Task: estimate the r2SCAN+rVV10 result for Tl₂HgO₂ (I4/mmm, #139).
Answer: net magnetic moment μ 0.0 μB per atom

Task: estimate the r2SCAN+rVV10 result for CsYCdTe₃ (Cmcm, #63).
Answer: net magnetic moment μ 0.0 μB per atom

Q: What does r2SCAN+rVV10 give for KAlGe₃O₈ (P4₂/m, #84)?
A: The net magnetic moment μ is 0.0 μB per atom.

Q: What does r²SCAN give for SrHfN₂ (P4/nmm, #129)?
A: The net magnetic moment μ is 0.0 μB per atom.

Task: estimate the r²SCAN result for WCr₃B₄ (Imm2, #44).
Answer: net magnetic moment μ 0.0 μB per atom

Q: What does vdW-DF3-opt2 give for Ga4As3SCl (Pmn21)?
A: The net magnetic moment μ is 0.0 μB per atom.

Task: estimate the r2SCAN+rVV10 result for ZnIn₄SeS₄ (R3m, #160).
Answer: net magnetic moment μ 0.0 μB per atom

Q: What does HSE give for K₄BaF₆ (C2/m, #12)?
A: The net magnetic moment μ is 0.0 μB per atom.

Task: estimate the r2SCAN+rVV10 result for RbC2H (P4/nmm).
Answer: net magnetic moment μ 0.0 μB per atom

Q: What does r²SCAN give for CsScSe₂ (R3̄m, #166)?
A: The net magnetic moment μ is 0.0 μB per atom.

Q: What does HSEsol give for KAg₂I₃ (P2₁/m, #11)?
A: The net magnetic moment μ is 0.0 μB per atom.

Q: What does r²SCAN give for Ba₂Mg₂SiAs₄ (Ibam, #72)?
A: The net magnetic moment μ is 0.0 μB per atom.

Task: estimate the r2SCAN+rVV10 result for OsSbP (P21/c).
Answer: net magnetic moment μ 0.0 μB per atom

Task: estimate the r2SCAN+rVV10 result for Sr₃Zr₂O₅(O₂)₂ (Cmc2₁, #36).
Answer: net magnetic moment μ 0.0 μB per atom

Q: What does r2SCAN+rVV10 give for ThZrCl8 (I-4m2)?
A: The net magnetic moment μ is 0.0 μB per atom.

Q: What does GGA-PBE give for Ba₂PrBiO₆ (P2₁/c, #14) (remark: 4f moments left out)?
A: The net magnetic moment μ is 0.0 μB per atom.

Task: estimate the r²SCAN result for BaThN₂ (R3̄m, #166).
Answer: net magnetic moment μ 0.0 μB per atom

Q: What does r2SCAN+rVV10 give for Mg₄SbBr₅ (C2/m, #12)?
A: The net magnetic moment μ is 0.0 μB per atom.

Q: What does r²SCAN give for Ca(BH₄)₂ (Cm, #8)?
A: The net magnetic moment μ is 0.0 μB per atom.

Q: What does r2SCAN+rVV10 give for NaBa₂N (P3̄m1, #164)?
A: The net magnetic moment μ is 0.0 μB per atom.

Q: What does r²SCAN give for Ca₅LaC₂ (P4/nmm, #129)?
A: The net magnetic moment μ is 0.0 μB per atom.

Q: What does r2SCAN+rVV10 give for RbNi3Te3 (Fmmm) (remark: the magnetic order is undecided)?
A: The net magnetic moment μ is 0.2 μB per atom.

Task: estimate the r²SCAN result for Li8Tc6O25 (P1).
Answer: net magnetic moment μ 0.0 μB per atom

Task: estimate the r²SCAN result for LaYBi (I4/mmm, #139).
Answer: net magnetic moment μ 0.6 μB per atom